Computed values

La11In6Ge4 (I4/mmm) | r²SCAN | mean net atomic charge of La from Bader analysis: 1.30 e | mean net atomic charge of In from Bader analysis: -1.14 e | mean net atomic charge of Ge from Bader analysis: -1.88 e